First-principles data

Bi14MoO24 (I4/m) / DFT (r2SCAN) / NN Mo–O separation: 1.84 Å / NN Bi–O separation: 2.08 Å
C3H2KN5O5 (P21/c) / r2SCAN+rVV10 / effective mass of electrons: 41.00 m_e
HfPtCuAl (F-43m) / DFT (r2SCAN) / per-atom electron population of the occupied Hf(5d) states: 3.2 / occupied Hf 5d band center relative to the Fermi level: -3.14 eV / per-atom electron population of the occupied Pt(5d) states: 8.9 / occupied Pt 5d band center relative to the Fermi level: -4.32 eV / per-atom electron population of the occupied Cu(3d) states: 9.7 / occupied Cu 3d band center relative to the Fermi level: -3.37 eV
Mg3TiPt2 (Fd-3m) / DFT (r2SCAN) / NN Ti–Pt separation: 2.63 Å / NN Mg–Pt separation: 2.76 Å